## TaCr2Mn (space group F-43m), +1.2% biaxial strain in the (111) plane
PET-OMat-S (machine-learned potential) results
volume per atom: 13.1 Å³/atom

## BeCu2SnTe4 (space group I-4), -0.8% uniaxial strain along [100]
DFT (PBEsol) results
volume per atom: 26.3 Å³/atom

## La3Mg2In4 (space group C2/m)
r2SCAN meta-GGA results
volume per atom: 28.8 Å³/atom

## PtNiIr<sub>10</sub> (space group #139)
MS-B86bl results
volume per atom: 13.8 Å³/atom

## In<sub>2</sub>Na<sub>2</sub>OSe<sub>3</sub> (space group #5)
r2SCAN+D4 results
volume per atom: 25.2 Å³/atom

## GaAg<sub>2</sub>S<sub>3</sub> (space group #9)
r2SCAN meta-GGA results
volume per atom: 21.9 Å³/atom

## Nb2Co3Mo (space group R-3m)
r2SCAN meta-GGA results
volume per atom: 13.6 Å³/atom

## WMn2Fe2Ge (space group Amm2)
r2SCAN+rVV10 results
volume per atom: 12.9 Å³/atom